Computed values

[PBEsol] (001) Pt2Cu5 surface (space group #15), 13.6 Å film: workfunction = 4.80 eV
[r2SCAN+U] MgNiF4 (space group #65): volume per atom = 11.0 A^3/atom
[HSE06] Zn2PdO4 (space group #91): theoretical direct band gap = 3.19 eV, theoretical energy gap including spin-orbit interaction = 3.04 eV, crystallographic density Dx = 6.54 g cm⁻³, E_hull (compound itself excluded from the hull) = 8 meV/atom
[LDA] Cu2CdSnS2TeSe (space group #1) (remark: doubtful: it includes the strain energy of another functional's geometry): energy relative to the composition-weighted average of Cu2CdSnS2Se2 and Cu2CdSnS2Te2 in their C2 forms = 6.211 meV/atom
[r2SCAN+rVV10] MgZnTe2 (space group #115), at 300 K: cubic force at classical thermal amplitudes (% of harmonic) = 22, four-phonon percentage of the total scattering rate of heat-carrying phonons = 21, off-diagonal contribution to lattice thermal conductivity in percent = 0.00
[HSE06 + spin-orbit coupling] GaSb/In0.9375Ga0.0625As0.375P0.625 on GaSb(001): Ec(second layer) - Ec(first layer) = -0.583 eV, Ev(first layer) - Ev(second layer) = 0.642 eV, theoretical Eg(first layer) = 0.589 eV, theoretical Eg(second layer) = 0.648 eV
[r2SCAN] Ag2CuSbS4 (space group I-42m): compression modulus = 62 GPa
[HSE06] pseudolyonsite (Cu3V2O8), Fe substitutional on Cu (Fe_Cu) (site 2 of 2), 1 in 6 (remark: not the ground state; doubtful: the cells may be in different spin or electronic states, so their differences needn't come from the stated change): theoretical largest Eg near the Fermi energy = 1.669 eV, theoretical E_gap (HOMO-LUMO) = 0.587 eV, total spin magnetic moment of the cell = 3 Bohr magnetons [lab value: undoped Cu3V2O8 (phase not stated): band gap = 2.28 eV (hydrothermal synthesis with PVP)]